GaPt₄Si₃ in Pm by DFT (r2SCAN) -> orbital-resolved DOS at EF for Pt 5d (eV⁻¹ per Pt atom) 0.18, orbital-resolved DOS at EF for Ga 4s (eV⁻¹ per Ga atom) 0.049, orbital-resolved DOS at EF for Ga 4p (eV⁻¹ per Ga atom) 0.13, orbital-resolved DOS at EF for Si 3p (eV⁻¹ per Si atom) 0.15
CrHf₅Sb₂ in I4/mcm by DFT (r2SCAN) -> orbital-resolved DOS at EF for Hf 5d (eV⁻¹ per Hf atom) 0.67, orbital-resolved DOS at EF for Cr 3d (eV⁻¹ per Cr atom) 0.66, orbital-resolved DOS at EF for Sb 5s (eV⁻¹ per Sb atom) 0.010, orbital-resolved DOS at EF for Sb 5p (eV⁻¹ per Sb atom) 0.079
Ru₆V₇B₈ in P6/m by DFT (r2SCAN) -> orbital-resolved DOS at EF for V 3d (eV⁻¹ per V atom) 0.75, orbital-resolved DOS at EF for Ru 4d (eV⁻¹ per Ru atom) 0.42, orbital-resolved DOS at EF for B 2p (eV⁻¹ per B atom) 0.052
Al₂Au₃Pd in C2/m by DFT (r2SCAN) -> orbital-resolved DOS at EF for Pd 4d (eV⁻¹ per Pd atom) 0.17, orbital-resolved DOS at EF for Au 5d (eV⁻¹ per Au atom) 0.083, orbital-resolved DOS at EF for Al 3p (eV⁻¹ per Al atom) 0.30
Pt₄PdCa₂Sb₃ in P-4m2 by DFT (r2SCAN) -> orbital-resolved DOS at EF for Ca 3d (eV⁻¹ per Ca atom) 0.27, orbital-resolved DOS at EF for Pd 4d (eV⁻¹ per Pd atom) 0.44, orbital-resolved DOS at EF for Pt 5d (eV⁻¹ per Pt atom) 0.38, orbital-resolved DOS at EF for Sb 5s (eV⁻¹ per Sb atom) 0.040, orbital-resolved DOS at EF for Sb 5p (eV⁻¹ per Sb atom) 0.49
SnZnEu in Pnma by DFT (r2SCAN) -> orbital-resolved DOS at EF for Eu 5d (eV⁻¹ per Eu atom) 0.33, orbital-resolved DOS at EF for Eu 4f (eV⁻¹ per Eu atom) 0.28, orbital-resolved DOS at EF for Zn 3d (eV⁻¹ per Zn atom) 0.005, orbital-resolved DOS at EF for Sn 5s (eV⁻¹ per Sn atom) 0.009, orbital-resolved DOS at EF for Sn 5p (eV⁻¹ per Sn atom) 0.18
AgTiB in R-3m by DFT (r2SCAN) -> orbital-resolved DOS at EF for Ti 3d (eV⁻¹ per Ti atom) 0.94, orbital-resolved DOS at EF for Ag 4d (eV⁻¹ per Ag atom) 0.057, orbital-resolved DOS at EF for B 2p (eV⁻¹ per B atom) 0.052
Zr₂ScN₂ in Immm by DFT (r2SCAN) -> orbital-resolved DOS at EF for Sc 3d (eV⁻¹ per Sc atom) 0.78, orbital-resolved DOS at EF for Zr 4d (eV⁻¹ per Zr atom) 0.88, orbital-resolved DOS at EF for N 2p (eV⁻¹ per N atom) 0.092
Mo2Fe5AlB2 in P4/mbm by DFT (r2SCAN) -> orbital-resolved DOS at EF for Mo 4d (eV⁻¹ per Mo atom) 0.62, orbital-resolved DOS at EF for Fe 3d (eV⁻¹ per Fe atom) 0.48, orbital-resolved DOS at EF for Al 3p (eV⁻¹ per Al atom) 0.047, orbital-resolved DOS at EF for B 2p (eV⁻¹ per B atom) 0.045
EuTc(PO4)2 in C2/m by DFT (r2SCAN) -> orbital-resolved DOS at EF for Eu 5d (eV⁻¹ per Eu atom) 0.007, orbital-resolved DOS at EF for Eu 4f (eV⁻¹ per Eu atom) 2.49, orbital-resolved DOS at EF for Tc 4d (eV⁻¹ per Tc atom) 0.76, orbital-resolved DOS at EF for P 3p (eV⁻¹ per P atom) 0.007, orbital-resolved DOS at EF for O 2p (eV⁻¹ per O atom) 0.013
Zn₃Mg₅Ba₂ in Ibam by DFT (r2SCAN) -> orbital-resolved DOS at EF for Ba 5d (eV⁻¹ per Ba atom) 1.24, orbital-resolved DOS at EF for Zn 3d (eV⁻¹ per Zn atom) 0.004
ZnTaTi₂ in P4/mmm by DFT (r2SCAN) -> orbital-resolved DOS at EF for Ti 3d (eV⁻¹ per Ti atom) 0.82, orbital-resolved DOS at EF for Ta 5d (eV⁻¹ per Ta atom) 0.59, orbital-resolved DOS at EF for Zn 3d (eV⁻¹ per Zn atom) 0.017
IrCoMn₆ in Amm2 by DFT (r2SCAN) -> orbital-resolved DOS at EF for Mn 3d (eV⁻¹ per Mn atom) 0.32, orbital-resolved DOS at EF for Co 3d (eV⁻¹ per Co atom) 0.27, orbital-resolved DOS at EF for Ir 5d (eV⁻¹ per Ir atom) 0.23
MoNb₂Ti in P4/mmm by DFT (r2SCAN) -> orbital-resolved DOS at EF for Ti 3d (eV⁻¹ per Ti atom) 1.45, orbital-resolved DOS at EF for Nb 4d (eV⁻¹ per Nb atom) 0.99, orbital-resolved DOS at EF for Mo 4d (eV⁻¹ per Mo atom) 0.73
MnAu4 in I4/mmm by DFT (r2SCAN) -> orbital-resolved DOS at EF for Mn 3d (eV⁻¹ per Mn atom) 0.34, orbital-resolved DOS at EF for Au 5d (eV⁻¹ per Au atom) 0.079
GaCu₄Zr in F-43m by DFT (r2SCAN) -> orbital-resolved DOS at EF for Zr 4d (eV⁻¹ per Zr atom) 1.71, orbital-resolved DOS at EF for Cu 3d (eV⁻¹ per Cu atom) 0.14, orbital-resolved DOS at EF for Ga 4s (eV⁻¹ per Ga atom) 0.067, orbital-resolved DOS at EF for Ga 4p (eV⁻¹ per Ga atom) 0.15
AgHf in P4/nmm by DFT (r2SCAN) -> orbital-resolved DOS at EF for Hf 5d (eV⁻¹ per Hf atom) 0.63, orbital-resolved DOS at EF for Ag 4d (eV⁻¹ per Ag atom) 0.029
PtRh₆Mo₂ in Fmmm by DFT (r2SCAN) -> orbital-resolved DOS at EF for Mo 4d (eV⁻¹ per Mo atom) 1.02, orbital-resolved DOS at EF for Rh 4d (eV⁻¹ per Rh atom) 0.88, orbital-resolved DOS at EF for Pt 5d (eV⁻¹ per Pt atom) 0.51
Cs2AgCaF6 in P4/mmm by DFT (r2SCAN) -> orbital-resolved DOS at EF for Ag 4d (eV⁻¹ per Ag atom) 0.63, orbital-resolved DOS at EF for Ca 3d (eV⁻¹ per Ca atom) 0.004, orbital-resolved DOS at EF for F 2p (eV⁻¹ per F atom) 0.074
MgAg6Zn3 in P21/m by DFT (r2SCAN) -> orbital-resolved DOS at EF for Ag 4d (eV⁻¹ per Ag atom) 0.037, orbital-resolved DOS at EF for Zn 3d (eV⁻¹ per Zn atom) 0.005
Ga₆PtPdBa₂ in R-3m by DFT (r2SCAN) -> orbital-resolved DOS at EF for Ba 5d (eV⁻¹ per Ba atom) 0.23, orbital-resolved DOS at EF for Pd 4d (eV⁻¹ per Pd atom) 0.11, orbital-resolved DOS at EF for Pt 5d (eV⁻¹ per Pt atom) 0.20, orbital-resolved DOS at EF for Ga 4s (eV⁻¹ per Ga atom) 0.048, orbital-resolved DOS at EF for Ga 4p (eV⁻¹ per Ga atom) 0.17
CuBa₂N₂ in I4/mmm by DFT (r2SCAN) -> orbital-resolved DOS at EF for Ba 5d (eV⁻¹ per Ba atom) 0.13, orbital-resolved DOS at EF for Cu 3d (eV⁻¹ per Cu atom) 0.34, orbital-resolved DOS at EF for N 2p (eV⁻¹ per N atom) 0.42
InAuPtTe₃ in Cmcm by r2SCAN+rVV10 -> orbital-resolved DOS at EF for Pt 5d (eV⁻¹ per Pt atom) 0.24, orbital-resolved DOS at EF for Au 5d (eV⁻¹ per Au atom) 0.13, orbital-resolved DOS at EF for In 5s (eV⁻¹ per In atom) 0.16, orbital-resolved DOS at EF for In 5p (eV⁻¹ per In atom) 0.20, orbital-resolved DOS at EF for Te 5s (eV⁻¹ per Te atom) 0.025, orbital-resolved DOS at EF for Te 5p (eV⁻¹ per Te atom) 0.34
Y2PdAu3Ga4 in P-4m2 by DFT (r2SCAN) -> orbital-resolved DOS at EF for Y 4d (eV⁻¹ per Y atom) 0.86, orbital-resolved DOS at EF for Pd 4d (eV⁻¹ per Pd atom) 0.33, orbital-resolved DOS at EF for Au 5d (eV⁻¹ per Au atom) 0.12, orbital-resolved DOS at EF for Ga 4s (eV⁻¹ per Ga atom) 0.041, orbital-resolved DOS at EF for Ga 4p (eV⁻¹ per Ga atom) 0.42